Simulation summary

Task: estimate the MACE-MPA-0 (machine-learned potential) result for SnMg2GeO6 [#8].
Answer: cell volume 244.0 Å³ and number of formula units Z 2